Computed values

With SevenNet-0 (machine-learned potential), we obtain for AlScCd4O7 [No. 194] a formation energy of -1.83 eV atom⁻¹.
Calculations on F_Te in Ga2Cu2TeS3 [No. 5] (in the growth that favours it most) with r²SCAN with HSE06 band edges yield a formation energy at the VBM for charge state +1 of 0.51 eV, a formation energy at the VBM for charge state 0 of 1.86 eV and a formation energy at the VBM for charge state -1 of 2.96 eV.
With r²SCAN, we obtain for metanatrolite (Na2Al2Si3O10) [C2] a calculated band-gap energy of 5.34 eV.
Calculations on Cu6CoO8 [Fm-3m] with r²SCAN+U yield a logarithmic derivative of the magnetic moment with respect to volume of 0.46.